## Pd<sub>4</sub>Pt<sub>3</sub>Hf in #71
r²SCAN+D3(BJ) results
volume of the unit cell: 244.8 Å³
number of formula units Z: 2

## Ga<sub>4</sub>Ir<sub>2</sub>ScEr in #38
r2SCAN meta-GGA results
volume of the unit cell: 276.5 Å³
number of formula units Z: 2

## Mg<sub>4</sub>TeS<sub>3</sub> in #215
r2SCAN meta-GGA results
volume of the unit cell: 200.4 Å³
number of formula units Z: 1

## In<sub>4</sub>CsS<sub>5</sub> in #12
r2SCAN meta-GGA results
volume of the unit cell: 1080 Å³
number of formula units Z: 4
volume per atom: 27.01 Å³

## TaScB<sub>3</sub> in #63
r2SCAN meta-GGA results
volume of the unit cell: 208.4 Å³
number of atoms in the cell: 20

## Zn<sub>3</sub>Hg<sub>2</sub>MgTe<sub>6</sub> in #25
r2SCAN meta-GGA results
volume of the unit cell: 379.5 Å³
number of formula units Z: 1
volume per atom: 31.62 Å³

## SnSr<sub>2</sub>SbP<sub>2</sub> in #99
PBE+D3(BJ) results
volume of the unit cell (6 atoms): 169.9 Å³
volume per atom: 28.32 Å³

## Mg5ZnO6 in P-3m1
PET-OMAD-S (machine-learned potential) results
volume of the unit cell (Z = 1): 113.2 Å³